Calculated properties

According to r²SCAN, MgRh4ZnAl2 in P4/mmm has an elastic tensor component C$_{11}$ of 330 GPa, an elastic tensor component C$_{12}$ of 112 GPa, an elastic tensor component C$_{13}$ of 125 GPa, an elastic tensor component C$_{33}$ of 314 GPa, an elastic tensor component C$_{44}$ of 109 GPa and an elastic tensor component C$_{66}$ of 95.7 GPa.
At the r²SCAN level, La6GaAl2 in Immm shows an unscreened Drude plasma energy of 1.64 eV, a minimum principal-axis bare plasma energy ħω_p,min of 1.44 eV, a lowest-energy plasmon of 11.63 eV, a LSPR quality factor −ε′/ε″ (λ = 633 nm) of 0.32, a solar absorptivity of the opaque material of 37 % and a T$_{lum}$ (film thickness 10 nm) of 23 %.
According to r²SCAN, Cr in #229 (shear strain of +4.5% between the [001] and [110] directions) has a mean distance to the closest neighbouring atom of 2.390 angstrom, a shortest Cr nearest-neighbour distance of 2.390 angstrom and a longest Cr bond length in the first coordination shell of 2.494 angstrom.
At the r²SCAN level, Cu$_{12}$ZnAl$_3$ in #123 shows a hyperbolic bandwidth of 0.00 eV and a mean imaginary dielectric constant ε₂ due to interband transitions at wavelengths of 800 to 2500 nm of 12.
At the r²SCAN level, the 197Au Mössbauer resonance in MgAu$_2$Zn in #225 shows a QS(Au) of 0.00 mm/s.
According to r²SCAN+rVV10, LaNbV$_2$Se$_5$ in #125 has a net magnetization of 0.0 Bohr magnetons per atom.
At the PET-MAD-S 1.6 (machine-learned potential) level, AuCu$_2$Ag in #119 (remark: without LO-TO splitting) shows a highest optical phonon frequency at Γ of 184 cm⁻¹.
At the r²SCAN+rVV10 level, sulphotsumoite (Bi$_3$Te$_2$S) shows a zz component of the S electric-field-gradient tensor in its principal axis system of -7.23 ×10²¹ V/m², a η$_Q$(S) of 0.00, a modulus of the sulfur nuclear quadrupole coupling e²Qq/h of 12.1 MHz and a highest nuclear quadrupole resonance frequency of sulfur of 6.07 MHz.